Computed values

Formula & Symmetry & System & experiment & Theory & Result \\
\hline
CdMgS$_2$ & Pmn2$_1$ & - & - & r2SCAN+D3(BJ) & lowest zone-center optical phonon frequency (negative if imaginary) 48.95 cm-1; ε$_∞$ (isotropic average) 4.517; direction-averaged n(0) 2.125 \\
PdTeO$_3$ & P2$_1$/m & biaxially strained by +0.5% in the (001) plane & - & rVV10 & lowest zone-center optical phonon frequency (negative if imaginary) 85.99 cm-1 \\
MgCd$_2$Zn$_2$O$_5$ & R3m & biaxially strained by -2% in the (10$\bar{1}$0) plane & - & GGA-PBEsol & lowest zone-center optical phonon frequency (negative if imaginary) 26.27 cm-1 \\
Ba$_3$Ga$_2$WO$_9$ & P$\bar{3}$m1 & - & - & PET-OMat-S+D3(BJ) (machine-learned potential) & lowest zone-center optical phonon frequency (negative if imaginary) 86.01 cm-1; isotropic average of the lattice thermal conductivity tensor at 300 K 3.276 W m⁻¹ K⁻¹; in-plane (⊥ c) lattice thermal conductivity at 300 K 3.066 W m⁻¹ K⁻¹; lattice thermal conductivity in the c direction at 300 K 3.695 W m⁻¹ K⁻¹; orientation-averaged phonon thermal conductivity at 300 K for isotopically pure material 3.283 W m⁻¹ K⁻¹ \\
InAl$_4$NAs$_4$ & Imm2 & - & - & MACE-MPA-0 (machine-learned potential) & lowest zone-center optical phonon frequency (negative if imaginary) 45.17 cm-1 \\
ZrCrPt$_6$ & P4/mmm & - & - & SevenNet-l3i5 (machine-learned potential) & lowest zone-center optical phonon frequency (negative if imaginary) 69.15 cm-1 \\
Y$_2$O$_3$ & Pbcn & pressure: 15 GPa & Y2O3 (Ia-3) at ambient pressure: electronic permittivity 3.64, refractive index 1.92 (average index) & GGA-PBEsol & lowest zone-center optical phonon frequency (negative if imaginary) 84.75 cm-1; ε$_∞$ (isotropic average) 4.428; direction-averaged n(0) 2.104 \\
ZrSn$_3$S$_7$Se & P3m1 & - & - & HSE06+D3(BJ) & lowest zone-center optical phonon frequency (negative if imaginary) 22.37 cm-1 \\
Ga$_2$Al$_3$O$_8$ & C2/m & - & - & GGA-PBEsol & lowest zone-center optical phonon frequency (negative if imaginary) 155.3 cm-1 \\
YHfN & P$\bar{6}$m2 & - & - & r²SCAN & lowest zone-center optical phonon frequency (negative if imaginary) 54.38 cm-1 \\
CaZr$_2$Ru$_2$ & I4/mmm & - & - & HSE & lowest zone-center optical phonon frequency (negative if imaginary) 70.37 cm-1 \\
C$_4$H$_{10}$Se & P2$_1$ & pressure: 4 GPa & - & rVV10 & lowest zone-center optical phonon frequency (negative if imaginary) 48.35 cm-1 \\